DFT results

EuBe2Ge2 in P4/nmm was studied in r²SCAN, where its volume of the unit cell equals 162.5 Å³, its number of formula units Z equals 2 and its volume per atom equals 16.25 Å³.

Within r²SCAN+U, tetragonal FrK2VO4 in I-42m is found to have a unit cell volume (16 atoms) of 327.5 Å³.

trigonal Nb2SSeTe2 in P3m1 was studied in PBE+D3(BJ), where its unit cell volume equals 136.7 Å³, its number of formula units Z equals 1 and its volume per atom equals 22.79 Å³.

Within MACE-MPA-0 (machine-learned potential), Lu4PAsBiSb in P2/m is found to have a unit cell volume of 202.2 Å³ and a number of atoms in the cell of 8.